DFT results

At the r²SCANh level, trigonal TiNdSbO6 in P312 shows a static k value of 19.5.

According to r²SCAN and r²SCAN+rVV10, monoclinic SnAlInF6 in Cm has a static k value of 18.0.

At the r2SCAN meta-GGA level, Na2Mg(CO3)2 in R-3 shows a static k value of 6.7.

According to r2SCAN meta-GGA, RuNbSb half-Heusler has a static k value of 34.9.

At the r2SCAN meta-GGA level, monoclinic KHoC2O6 in C2/c shows a static k value of 7.5.

At the DFT (PBEsol) level, rhombohedral thallous nitrate in R3m shows a static k value of 10.5. In experiments on TlNO3 (Pnma), the static permittivity is 16.5 (at 0.5-1 MHz).

According to r2SCAN meta-GGA, K3AuSe2 in R-3c has a static k value of 6.4.

According to r2SCAN meta-GGA, hexagonal S-FAP in P6_3/m has a static k value of 9.2.

According to r2SCAN meta-GGA, Sr2CaWO6 in P21/c has a static k value of 19.7.

At the DFT (PBEsol) level, orthorhombic CuNaSe in Cmcm (pressurized to 8 GPa) shows a static k value of 12.0.

At the r²SCAN+U and HSE06 level, monoclinic VNbO4 in C2/m shows a static k value of 16.0.

At the r²SCAN and r²SCAN+rVV10 level, orthorhombic AlGaInSb3 in Imm2 shows a static k value of 14.8.